Simulation summary

DFT (LDA) gives In₃Ga₂P₅ (No. 44) a conduction-band effective mass of 0.06 m₀.

PBEsol, at 300 K with vibrations predicts that MgZn₁₂ (No. 139) has a finite-temperature volume V at 300 K (DFT-PBEsol, vibrations included) of 15.23 Å³/atom.